Calculated properties

| formula | space group | functional | distance between the nearest vanadium and oxygen atoms [Å] | distance between the nearest bismuth and oxygen atoms [Å] | distance between the nearest barium and oxygen atoms [Å] |
|---|---|---|---|---|---|
| BaBiVO₅ | P1̄ | r2SCAN meta-GGA | 1.68 | 2.09 | 2.69 |